Si3As16 (space group I-42d, tetragonal) was studied in DFT (r2SCAN), where its density equals 2.23 g/cm^3 and its cohesive energy per atom equals 3.15 eV/atom.
Within DFT (LDA), Hf2TaOs4In (space group P4/mmm, tetragonal) is found to have a density of 18.28 g/cm^3, an energy relative to competing phases of 75 meV per atom and an electronic DOS g(EF) of 0.10 per eV per atom.